formula & space group & method & absorptive part of the interband relative permittivity at 0.5 eV & absorptive part of the interband relative permittivity at 0.75 eV & absorptive part of the interband relative permittivity at 1 eV & absorptive part of the interband relative permittivity at 1.25 eV & absorptive part of the interband relative permittivity at 1.5 eV & absorptive part of the interband relative permittivity at 2 eV \\
\hline
La3Ir3Ga2 & Cmcm, #63 & r2SCAN meta-GGA & 89 & 57 & 47 & 30 & 21 & 19 \\